Computed values

Ba5Ag2 (C2/c) by r2SCAN meta-GGA → plasma frequency 1.45 eV, rms Fermi velocity 1.94 ×10⁵ m/s, lowest plasma frequency 1.24 eV, highest plasma frequency 1.69 eV
tetragonal ScTiSn (I4/mmm, #139) by r2SCAN meta-GGA → mean surface energy of the equilibrium shape 1.08 J/m², share of the equilibrium shape on its main form of face 61 %, flatness of the equilibrium shape 1.438, elongation of the equilibrium shape 1, sphericity of the equilibrium shape 0.87, formation energy of a 5 nm particle -0.369 eV per atom